DFT results

compound & space group & functional & result \\
\hline
Sr(N3)2 & Fddd, no. 70 & r2SCAN & conduction-band Fröhlich electron–phonon coupling constant 3.75; electron-polaron binding energy Eb 142 meV; polaron mass for electrons 2.1 m0; mean polar LO phonon energy 37 meV \\
Lu5Y11O24 & P1, no. 1 & r2SCAN & conduction-band Fröhlich electron–phonon coupling constant 1.86; electron-polaron binding energy Eb 137 meV; polaron mass for electrons 0.74 m0; mean polar LO phonon energy 72 meV \\
BaBOF3 & P21/c, no. 14 & r2SCAN & conduction-band Fröhlich electron–phonon coupling constant 4.16; electron-polaron binding energy Eb 193 meV; polaron mass for electrons 1.5 m0; mean polar LO phonon energy 44 meV \\
HoN & Fm-3m, no. 225 & r2SCAN & conduction-band Fröhlich electron–phonon coupling constant 0.569; electron-polaron binding energy Eb 38 meV; polaron mass for electrons 0.21 m0; Fröhlich coupling constant α for holes 0.844; hole polaron binding energy 57 meV; hole polaron effective mass 0.56 m0 \\